Simulation summary

formula; space group; system; theory; remark; result; expt.
CaSb2Te4; R-3m; -; r2SCAN+rVV10; -; "average QTAIM atomic volume of Ca 14.7 Å^3; average QTAIM atomic volume of Sb 25.7 Å^3; average QTAIM atomic volume of Te 41.1 Å^3"; -
Co3Mn3S8; R-3m; -; r2SCAN+SOC; -; "MAE density 0.041 MJ/m³; magnetic anisotropy energy (MAE) 0.020 meV per magnetic atom; spin magnetisation 0.20 T"; -
HgIn4P4S; R3m; Mg atom occupying an In lattice site (Mg_In), site 3a at 0 0 0.6; r2SCAN+rVV10 with HSE06 band edges; -; "ε(0/1-) − Ev 0.04 eV; Ec − ε(0/1-) 1.13 eV"; -
IrCo6Ni5; Cmmm; -; PET-OMat-S (machine-learned potential); -; formation energy from the elements 0.01 eV/atom; -
Ba3Bi4O12; Im-3m; (100) surface; r2SCAN; -; E_surf 0.73 J/m^2; -
RbBeCl3; C2/m; substitutional K impurity at the Rb site, site fraction 1/6; r2SCAN; -; substitutional energy 0.14 eV; -
B2CoFe2; P4/mbm; -; r2SCAN; -; "elastic shear modulus 157 GPa; elastic modulus (E) 387 GPa; Poisson's coefficient ν 0.23; density ρ 7.36 g cm⁻³; inverse volume compressibility 242 GPa; AU 0.35"; -
AlP; P42/mnm; +1% biaxial strain in the (100) plane; RS-DDH; -; theoretical band-gap energy 2.44 eV; unstrained AlP (phase not stated): band gap 2.5 eV (rounded value)
TiAl (110) (P4/mmm)/RhSi (110) (P213) stack; -; -; r2SCAN+rVV10; -; "interface separation energy 2.97 J/m^2; shortest interatomic distance across the interface 2.39 Å; Φ(TiAl) − Φ(RhSi) -0.90 eV"; -
SrRhPdAs2; I-4m2; -; r2SCAN; -; "electric field gradient Vzz at As 12.7 ×10²¹ V/m²; arsenic electric field gradient (EFG) asymmetry parameter 0.16; absolute value of the nuclear quadrupole coupling constant of arsenic 95.4 MHz; highest As NQR frequency 47.9 MHz"; -
Ca2Cu3Ga4; Fmmm; -; r2SCAN; -; electronic density of states at the Fermi level N(EF) 0.44 per eV per atom; -
Pt2S6Sn; C2/m; S-on-Sn antisite (S_Sn); HSE06; further charges may be stable; "ε(1+/0) − Ev 0.43 eV; Ec − ε(1+/0) 1.49 eV"; -
Cl6RbTi2; C2/m; -; r2SCAN+U+rVV10; -; "E_hull 20 meV/atom; density ρ 2.54 g cm⁻³"; -
BaGa2Ir2; Fddd; -; r2SCAN; -; "gallium 4p occupation number per atom 2.2; mean energy of the filled gallium 4p states measured from the Fermi level -2.96 eV"; -
CoNi2O4 spinel; Fd-3m; -; r2SCAN+U; -; "density ρ 5.81 g cm⁻³; signed distance to the hull of all other phases (positive above) 22 meV/atom; density of states at the Fermi energy 0.31 per eV per atom"; -
TiAlN2 (001) (P4/mmm) [rock salt (100)]/Bi2O2Se (103) (I4/mmm) stack; -; -; r2SCAN+rVV10; -; shortest interatomic distance across the interface 1.80 Å; -
Ta2MnPt9; P4/mmm; -; r2SCAN; -; "tantalum electric field gradient (EFG) asymmetry parameter 0.08; electric field gradient Vzz at Mn 1.38 ×10²¹ V/m²; manganese electric field gradient (EFG) asymmetry parameter 0.01"; -
LaO3Sc; P21/m; -; SevenNet-l3i5+D3(BJ) (machine-learned potential); -; softest optical mode frequency at q = 0 (negative if unstable) 98.85 cm-1; -
inverse spinel Fe2NiO4; Imma; -; HSEsol; -; K0 214 GPa; Fe2NiO4 (Fd-3m): bulk modulus 187.7 GPa (polycrystal, 298 K, adiabatic)
Cu2LaNi3; P6/mmm; neutral La self-interstitial (La_i), 36-atom cell, from the pure elements; HSE06; doubtful: it includes the strain energy of another functional's geometry; formation energy E_f 0.19 eV; -
Bi2CaO6Pd; R3; -; r2SCAN; -; averaged LO-phonon energy ELO 40 meV; -
AgCa6PtSr2; Fm-3m; -; r2SCAN; -; net spin magnetic moment including spin–orbit interaction 0.48 μB per formula unit; -
BaLa2Ni; R3m; -; r2SCAN; -; "Ba 5d PDOS at EF (states/eV/Ba atom) 1.00; La 5d PDOS at EF (states/eV/La atom) 0.98; La 4f PDOS at EF (states/eV/La atom) 0.081; Ni 3d PDOS at EF (states/eV/Ni atom) 0.13"; -
BBe2F2H4NO3; R3; p-type conduction; r2SCAN+SOC; -; "thermopower at 900 K for a doping level of 1e+18 cm⁻³ 851 uV/K; thermopower at 900 K for a doping level of 1e+19 cm⁻³ 652 uV/K; thermopower at 900 K for a doping level of 1e+20 cm⁻³ 454 uV/K; thermopower at 900 K for a doping level of 1e+21 cm⁻³ 258 uV/K"; -
GeNb2Te4; P21/c; Te vacancy defect (v_Te), site 4e at 0.37 0.74 0.12, in the growth that favours it most; r2SCAN+rVV10 with HSE06 band edges; -; energy of defect formation with the Fermi level at the gap centre 1.94 eV; -
CGe2W2Y2; C2/m; -; r2SCAN; -; "closest W–C contact distance 2.01 Å; closest W–Ge contact distance 2.58 Å; closest Y–C contact distance 2.62 Å"; -
Al7Hf; Fm-3m; -; r2SCAN; -; electric field gradient Vzz at Hf 0.00 ×10²¹ V/m²; -
B6Pt12Sr; R-3m; -; r2SCAN; -; "CIE L* 77; a* coordinate in CIELAB color space 1; yellowness (b*) 3; colour coordinate C* (CIELAB) 3"; -
Ti5NbZn6; Immm; -; r2SCAN; -; "electric field gradient Vzz at Nb 4.38 ×10²¹ V/m²; niobium electric field gradient (EFG) asymmetry parameter 0.50; absolute value of the nuclear quadrupole coupling constant of niobium 33.9 MHz; highest Nb NQR frequency 5.54 MHz"; -
FeB-type SiZr; -; -; PET-OMAD-S (machine-learned potential); -; K0 133 GPa; -
V3Ru3Pt2; Pmmm; -; r2SCAN; -; "Curie point Tc 172 K; T_ord (mean field) 228 K; Weiss temperature θW 225 K; spin-wave bandwidth 301 meV"; -
AsBi2Sc4Te; P2/m; -; r2SCAN+rVV10; metallic, and in good metals electrons carry most of the heat; "ratio of bulk to shear moduli (K/G) 1.65; compressional wave velocity 4.43 km/s; vt 2.57 km/s; vm 2.85 km/s; Debye temperature 291 K; κph,min 0.63 W/(m K)"; -